DFT results

formula; symmetry; theory; result
PuMn₂RbBr₈; P-3, #147; r²SCAN+U; saturation magnetisation μ_0M_s 0.41 T
ZrSc₂; C2/m, #12; r2SCAN meta-GGA; "saturation magnetisation μ_0M_s 0.096 T; spin polarization P at the Fermi energy 29 %"
Pu₄KCl₁₂; Im-3, #204; r²SCAN+U; "saturation magnetisation μ_0M_s 0.43 T; spin polarization P at the Fermi energy 100 %"
Cu₃CaGe₄O₁₂; Im-3, #204; r2SCAN meta-GGA; saturation magnetisation μ_0M_s 0.19 T
ordered BaGa₀.₅Al₁.₅; Pmm2, #25; r2SCAN meta-GGA; "saturation magnetisation μ_0M_s 0.005 T; spin polarization P at the Fermi energy 30 %"
FeMnMgO₄; P4₁22, #91; r²SCAN+U; saturation magnetisation μ_0M_s 0.15 T
NiBa₄; Fdd2, #43; r2SCAN meta-GGA; "saturation magnetisation μ_0M_s 0.006 T; spin polarization P at the Fermi energy -34 %"
In₂Rh₃Nb₂; R-3m, #166; r2SCAN meta-GGA; "saturation magnetisation μ_0M_s 0.11 T; spin polarization P at the Fermi energy 46 %"
NiAs-type CoSe; P63/mmc; r2SCAN meta-GGA; "saturation magnetisation μ_0M_s 0.53 T; spin polarization P at the Fermi energy 6 %"
In₂Ti₅Sc; Amm2, #38; r2SCAN meta-GGA; "saturation magnetisation μ_0M_s 0.60 T; spin polarization P at the Fermi energy 5 %"
Yb₂CoS₂O₁₄Te₂; P-1, #2; r²SCAN+U; saturation magnetisation μ_0M_s 0.039 T
U₂ScNa₃S₆; C2/m, #12; r2SCAN meta-GGA; "saturation magnetisation μ_0M_s 0.26 T; spin polarization P at the Fermi energy 100 %"
Co₁₁TiZr; Imm2, #44; r2SCAN meta-GGA; "saturation magnetisation μ_0M_s 1.31 T; spin polarization P at the Fermi energy -40 %"
Ti₂PuBaO₆; Pmmm, #47; r²SCAN+U; "saturation magnetisation μ_0M_s 0.56 T; spin polarization P at the Fermi energy 100 %"
CsPbVBr6; C2; r²SCAN+U+rVV10; saturation magnetisation μ_0M_s 0.066 T
CoTaHf₂; P4/mmm, #123; r2SCAN meta-GGA; "saturation magnetisation μ_0M_s 0.15 T; spin polarization P at the Fermi energy 3 %"
RuCaSrO₄; I4mm, #107; r2SCAN meta-GGA; "saturation magnetisation μ_0M_s 0.25 T; spin polarization P at the Fermi energy -100 %"
Eu₂GeS₄; P2₁/m, #11; r2SCAN meta-GGA; saturation magnetisation μ_0M_s 0.96 T
MgMnSnF6; P312; r²SCAN+U; saturation magnetisation μ_0M_s 0.45 T
PtRhNi₂; I-4m2, #119; r2SCAN meta-GGA; "saturation magnetisation μ_0M_s 0.69 T; spin polarization P at the Fermi energy -70 %"
Rh₂Ni₁₃; P-1, #2; r2SCAN meta-GGA; "saturation magnetisation μ_0M_s 0.82 T; spin polarization P at the Fermi energy -69 %"
ScTi2Ni2; P4/mbm; r2SCAN meta-GGA; "saturation magnetisation μ_0M_s 0.086 T; spin polarization P at the Fermi energy 16 %"
RhMgSc₃; C2/m, #12; r2SCAN meta-GGA; "saturation magnetisation μ_0M_s 0.10 T; spin polarization P at the Fermi energy 26 %"
SrRh2As2; P4/nmm; r2SCAN meta-GGA; "saturation magnetisation μ_0M_s 0.040 T; spin polarization P at the Fermi energy 15 %"
Rb2PuO5; P4/mmm; r2SCAN meta-GGA; "saturation magnetisation μ_0M_s 0.14 T; spin polarization P at the Fermi energy -100 %"
Np6PuO12; P-1; r²SCAN+U; "saturation magnetisation μ_0M_s 1.03 T; spin polarization P at the Fermi energy 100 %"
C₁₀H₉CuN₃O₆PV; P-1, #2; r²SCAN+rVV10; saturation magnetisation μ_0M_s 0.038 T
C₄H₁₆Cl₂CuN₄O₈; P-1, #2; r²SCAN+rVV10; saturation magnetisation μ_0M_s 0.038 T
Co₁₂Ta₂P₇; P-6, #174; r2SCAN meta-GGA; "saturation magnetisation μ_0M_s 0.46 T; spin polarization P at the Fermi energy 49 %"
NbNi12Ga3; P4/mmm; r2SCAN meta-GGA; "saturation magnetisation μ_0M_s 0.12 T; spin polarization P at the Fermi energy -66 %"
LaBa₂F₈; Immm, #71; r2SCAN meta-GGA; "saturation magnetisation μ_0M_s 0.069 T; spin polarization P at the Fermi energy -100 %"
PuUNa₂S₄; P2/m, #10; r2SCAN meta-GGA; "saturation magnetisation μ_0M_s 0.49 T; spin polarization P at the Fermi energy 100 %"